In₀.₁₄₂₉Ga₀.₁₄₂₉Zn₀.₁₄₂₉O₀.₅₇₁₄ glass, indium-site chromium (CrIn), site-averaged, E_F at the VBM, referenced to bcc Cr and tetragonal In | DFT-r2SCAN (remark: the same calculation in HSE06 failed its lab check; a learned potential made the glass; only 2 of 6 sites gave a value) | formation energy E^f[X^q] at q = -1 1.81 eV
Sr₀.₂Ti₀.₂O₀.₆ glass, oxygen-site nitrogen (NO), mean across sites, Fermi energy at the valence band edge, with molecular N₂ and molecular O₂ as reference states | DFT-r2SCAN (remark: the same calculation in HSE06 failed its lab check; a learned potential made the glass) | formation energy E^f[X^q] at q = +1 3.60 eV | formation energy E^f[X^q] at q = 0 5.27 eV | formation energy E^f[X^q] at q = -1 6.62 eV